Computed values

formula; space group; system; theory; remark; result
SrThF6; Fm-3m; -; DFT-PBEsol; -; formation enthalpy -4.00 eV/atom
AlVW₂O₈; #13; -; r²SCAN+U; -; bulk modulus B 230 GPa
PtS; #131; point defect Br(S), optimal growth conditions for forming the defect; r²SCAN with HSE06 band edges; further charges may be stable; formation energy ΔEf with the Fermi level at the center of the bandgap 2.00 eV
Am₂CrGa₆; #225; -; DFT-r2SCAN; -; cell volume per atom 19.6 Å³/atom